1. SrLaAgCu (space group F-43m): r2SCAN+SOC conventional cell volume 426.6 Å³, number of atoms in the cell 16
2. NiPtBi2 (space group P-3m1): r2SCAN-L conventional cell volume 86.46 Å³, number of atoms in the cell 4
3. ordered BeAs0.5P0.5 (space group P2_12_12_1): r²SCAN conventional cell volume (16 atoms) 229.8 Å³, volume per atom 14.36 Å³
4. TiMo3N4 (space group P6_3mc): r²SCAN conventional cell volume 159.2 Å³, number of formula units Z 2
5. niobium monophosphide (space group Fm-3m): r2SCAN+rVV10 conventional cell volume 129.2 Å³, number of formula units Z 4
6. iridarsenite (iridium diarsenide): PBEsol conventional cell volume 209.6 Å³, number of formula units Z 4, volume per atom 17.46 Å³
7. TiIr4Pt (space group F-43m): r²SCAN conventional cell volume (24 atoms) 375.4 Å³
8. cubic titanium(IV) carbide: LAK conventional cell volume (Z = 4) 82.81 Å³
9. HfNb2Ga4 (space group Immm): SG4 conventional cell volume (Z = 2) 231.0 Å³
10. PdNi6Au3Sn2 (space group P-3m1): SevenNet-l3i5 (machine-learned potential) conventional cell volume 174.5 Å³, number of formula units Z 1
11. α-quartz GeO2 (space group P3221): SevenNet-0 (machine-learned potential) conventional cell volume (9 atoms) 128.9 Å³
12. Nb3Sb (space group Pm-3n): PBE conventional cell volume (8 atoms) 149.8 Å³, volume per atom 18.72 Å³
13. Rb3CsAg2Bi2 (space group Pm): PET-OMat-S (machine-learned potential) conventional cell volume 344.1 Å³, number of formula units Z 1
14. Ti5In3 (space group Cmmm): HSE06 conventional cell volume 296.3 Å³, number of formula units Z 2
15. chalcopyrite BeSnAs2: HSE06+D3 conventional cell volume 338.6 Å³, number of formula units Z 4, volume per atom 21.16 Å³
16. TiNbC2 (space group P4/mmm): r²SCAN conventional cell volume (4 atoms) 42.98 Å³, volume per atom 10.75 Å³